DFT-r2SCAN gives Se4 Zr5 (I4/m) a unit cell volume (Z = 2) of 400.1 Å³.